According to HSE06+SOC, electron transport in La2ZnO4 [Pnma, orthorhombic] has a maximum S²σ/τ at 300 K of 3.0 ×10¹⁰ W/(m K² s) and a maximum S²σ/τ at 900 K of 13 ×10¹⁰ W/(m K² s).